Experimentally, Li3N (P6/mmm) has a formation enthalpy of -165 kJ/mol (298 K).
Q: What does DFT (r2SCAN) give for Li3N in Fm-3m?
A: The formation energy per atom is -0.3 eV atom⁻¹.